Calculated properties

When SrTiPd2Al (I-4m2) is calculated with MS1, the formation energy per atom is -0.58 eV per atom.
We ran r2SCAN on BaNb8O14 (Pbam) (at 600 K) and found that its lattice thermal conductivity along the a axis within a single 100 nm grain is 1.9 W/mK, its κL along b in a single 100 nm grain is 2.5 W/mK and its c-axis lattice thermal conductivity of a single 100 nm grain is 3.1 W/mK.